{"compound": "BaZrO₃ (barium zirconate)", "space_group": "I4/mcm, no. 140", "system": "H interstitial defect", "method": "r²SCAN with HSE06 band edges", "(+1/-1) level relative to the valence band maximum [eV]": 3.90, "(+1/-1) level's depth below the conduction band minimum [eV]": 0.80}
{"compound": "Na₂UO₄ (sodium monouranate)", "space_group": "P4/mmm, no. 123", "method": "r²SCAN+rVV10", "formation energy [eV/atom]": -2.73, "observed": "Na2UO4 (α, Pbam): formation enthalpy = -1897.3 kJ/mol (298.15 K, solution calorimetry)"}